Task: estimate the DFT (r2SCAN) result for BaMo$_{6}$S$_{8}$ (R$\bar{3}$).
Answer: incompressibility 62 GPa

Task: estimate the r2SCAN+rVV10 result for C4H7NO6P2S2 (P-1).
Answer: incompressibility 27 GPa

Task: estimate the DFT (r2SCAN) result for Ta3V2B6 (Cmmm).
Answer: incompressibility 298 GPa

Task: estimate the r2SCAN+U result for RuWO$_{4}$ (P2$_{1}$2$_{1}$2).
Answer: incompressibility 247 GPa